{"formula": "Zr2SbS", "sg": "R3m", "xc": "DFT (r2SCAN)", "remark": "metallic, and in good metals electrons carry most of the heat", "Wiedemann–Franz estimate of κe at room temperature [W/(m K)]": 19, "ratio of bulk to shear moduli (K/G)": 1.88, "longitudinal speed of sound [km s⁻¹]": 5.52, "S-wave velocity VS [km s⁻¹]": 3.08, "average sound velocity [km s⁻¹]": 3.43, "Debye temperature (ΘD) [K]": 371, "theoretical minimum κL [W/(m K)]": 0.86}
{"formula": "cubic Laves phase TiBe2", "xc": "DFT (r2SCAN)", "remark": "metallic, and in good metals electrons carry most of the heat", "electronic thermal conductivity at room temperature from the Wiedemann–Franz law (PBEsol) [W/(m K)]": 20, "ratio of bulk to shear moduli (K/G)": 1.07, "longitudinal speed of sound [km s⁻¹]": 9.34, "S-wave velocity VS [km s⁻¹]": 6.02, "average sound velocity [km s⁻¹]": 6.61, "Debye temperature (ΘD) [K]": 882, "theoretical minimum κL [W/(m K)]": 2.4}
{"formula": "CaScPt2Zn", "sg": "I-4m2", "xc": "DFT (r2SCAN)", "remark": "metallic, and in good metals electrons carry most of the heat", "Wiedemann–Franz estimate of κe at room temperature [W/(m K)]": 38, "ratio of bulk to shear moduli (K/G)": 3.61, "longitudinal speed of sound [km s⁻¹]": 3.89, "S-wave velocity VS [km s⁻¹]": 1.75, "average sound velocity [km s⁻¹]": 1.97, "Debye temperature (ΘD) [K]": 216, "theoretical minimum κL [W/(m K)]": 0.56}
{"formula": "LaNi3Cu2", "sg": "Cmmm", "xc": "DFT (r2SCAN)", "remark": "metallic, and in good metals electrons carry most of the heat", "Wiedemann–Franz estimate of κe at room temperature [W/(m K)]": 40, "ratio of bulk to shear moduli (K/G)": 2.38, "longitudinal speed of sound [km s⁻¹]": 4.92, "S-wave velocity VS [km s⁻¹]": 2.55, "average sound velocity [km s⁻¹]": 2.86, "Debye temperature (ΘD) [K]": 349, "theoretical minimum κL [W/(m K)]": 0.94, "experiment": "LaNi3Cu2 (Haucke compound, P6/mmm): Debye temperature = 349.3 K (polycrystal, calorimetric, low-temperature calorimetry)"}
{"formula": "Y2CuGa3", "sg": "P3m1", "xc": "DFT (r2SCAN)", "remark": "metallic, and in good metals electrons carry most of the heat", "Wiedemann–Franz estimate of κe at room temperature [W/(m K)]": 23, "ratio of bulk to shear moduli (K/G)": 1.43, "longitudinal speed of sound [km s⁻¹]": 5.04, "S-wave velocity VS [km s⁻¹]": 3.04, "average sound velocity [km s⁻¹]": 3.36, "Debye temperature (ΘD) [K]": 370, "theoretical minimum κL [W/(m K)]": 0.85}
{"formula": "Sc2BC2", "sg": "I4/mmm", "xc": "DFT (r2SCAN)", "remark": "metallic, and in good metals electrons carry most of the heat", "Wiedemann–Franz estimate of κe at room temperature [W/(m K)]": 36, "ratio of bulk to shear moduli (K/G)": 1.90, "longitudinal speed of sound [km s⁻¹]": 8.48, "S-wave velocity VS [km s⁻¹]": 4.71, "average sound velocity [km s⁻¹]": 5.25, "Debye temperature (ΘD) [K]": 686, "theoretical minimum κL [W/(m K)]": 1.9}
{"formula": "Ti2NbC", "sg": "C2/m", "xc": "DFT (r2SCAN)", "remark": "metallic, and in good metals electrons carry most of the heat", "Wiedemann–Franz estimate of κe at room temperature [W/(m K)]": 17, "ratio of bulk to shear moduli (K/G)": 2.79, "longitudinal speed of sound [km s⁻¹]": 6.33, "S-wave velocity VS [km s⁻¹]": 3.12, "average sound velocity [km s⁻¹]": 3.50, "Debye temperature (ΘD) [K]": 429, "theoretical minimum κL [W/(m K)]": 1.2}
{"formula": "AlB2-type MgB2", "sg": "P6/mmm", "case": "temperature: 300 K", "xc": "DFT (r2SCAN)", "remark": "metallic, and in good metals electrons carry most of the heat; the lattice part leaves out scattering by electrons, so may be too high", "Wiedemann–Franz estimate of κe at room temperature [W/(m K)]": 110, "lattice thermal conductivity (κl) along [100] [W/(m K)]": 61, "lattice thermal conductivity along the b axis [W/(m K)]": 61, "LTC along the c-axis [W/(m K)]": 27}
{"formula": "Nb4InC2S", "sg": "P-6m2", "xc": "DFT (r2SCAN)", "remark": "metallic, and in good metals electrons carry most of the heat", "Wiedemann–Franz estimate of κe at room temperature [W/(m K)]": 27, "ratio of bulk to shear moduli (K/G)": 1.73, "longitudinal speed of sound [km s⁻¹]": 6.48, "S-wave velocity VS [km s⁻¹]": 3.70, "average sound velocity [km s⁻¹]": 4.11, "Debye temperature (ΘD) [K]": 499, "theoretical minimum κL [W/(m K)]": 1.3}
{"formula": "Pd2In", "sg": "Pnma", "case": "temperature: 300 K", "xc": "DFT (r2SCAN)", "remark": "metallic, and in good metals electrons carry most of the heat; the lattice part leaves out scattering by electrons, so may be too high", "Wiedemann–Franz estimate of κe at room temperature [W/(m K)]": 68, "lattice thermal conductivity along the a axis within a single 100 nm grain [W/(m K)]": 1.6, "κL along b in a single 100 nm grain [W/(m K)]": 1.6, "lattice thermal conductivity along the c axis within a single 100 nm grain [W/(m K)]": 2.0}
{"formula": "Hf3ZrN2", "sg": "C2/m", "xc": "DFT (r2SCAN)", "remark": "metallic, and in good metals electrons carry most of the heat", "Wiedemann–Franz estimate of κe at room temperature [W/(m K)]": 12, "ratio of bulk to shear moduli (K/G)": 1.81, "longitudinal speed of sound [km s⁻¹]": 5.20, "S-wave velocity VS [km s⁻¹]": 2.94, "average sound velocity [km s⁻¹]": 3.27, "Debye temperature (ΘD) [K]": 388, "theoretical minimum κL [W/(m K)]": 0.98}
{"formula": "Rh5Pd", "sg": "P4/mmm", "xc": "DFT (r2SCAN)", "remark": "metallic, and in good metals electrons carry most of the heat", "Wiedemann–Franz estimate of κe at room temperature [W/(m K)]": 86, "ratio of bulk to shear moduli (K/G)": 1.97, "longitudinal speed of sound [km s⁻¹]": 5.97, "S-wave velocity VS [km s⁻¹]": 3.28, "average sound velocity [km s⁻¹]": 3.66, "Debye temperature (ΘD) [K]": 453, "theoretical minimum κL [W/(m K)]": 1.2}
{"formula": "Ta4SnC2As", "sg": "P-6m2", "xc": "DFT (r2SCAN)", "remark": "metallic, and in good metals electrons carry most of the heat", "Wiedemann–Franz estimate of κe at room temperature [W/(m K)]": 28, "ratio of bulk to shear moduli (K/G)": 2.03, "longitudinal speed of sound [km s⁻¹]": 5.09, "S-wave velocity VS [km s⁻¹]": 2.77, "average sound velocity [km s⁻¹]": 3.09, "Debye temperature (ΘD) [K]": 374, "theoretical minimum κL [W/(m K)]": 0.97}
{"formula": "PdPtAgGa", "sg": "P4mm", "xc": "DFT (r2SCAN)", "remark": "metallic, and in good metals electrons carry most of the heat", "Wiedemann–Franz estimate of κe at room temperature [W/(m K)]": 150, "ratio of bulk to shear moduli (K/G)": 3.11, "longitudinal speed of sound [km s⁻¹]": 4.19, "S-wave velocity VS [km s⁻¹]": 1.99, "average sound velocity [km s⁻¹]": 2.24, "Debye temperature (ΘD) [K]": 269, "theoretical minimum κL [W/(m K)]": 0.74}
{"formula": "Sr2ZnAl7", "sg": "P-4m2", "xc": "DFT (r2SCAN)", "remark": "metallic, and in good metals electrons carry most of the heat", "Wiedemann–Franz estimate of κe at room temperature [W/(m K)]": 39, "ratio of bulk to shear moduli (K/G)": 1.59, "longitudinal speed of sound [km s⁻¹]": 5.72, "S-wave velocity VS [km s⁻¹]": 3.34, "average sound velocity [km s⁻¹]": 3.71, "Debye temperature (ΘD) [K]": 395, "theoretical minimum κL [W/(m K)]": 0.88}
{"formula": "alpha-WB", "sg": "I41/amd", "case": "at 300 K", "xc": "DFT (r2SCAN)", "remark": "metallic, and in good metals electrons carry most of the heat; the lattice part leaves out scattering by electrons, so may be too high", "Wiedemann–Franz estimate of κe at room temperature [W/(m K)]": 49, "lattice thermal conductivity (κl) along [100] [W/(m K)]": 33, "lattice thermal conductivity along the b axis [W/(m K)]": 33, "LTC along the c-axis [W/(m K)]": 24, "experiment": "thermal conductivity = 46.89 W/(m K)"}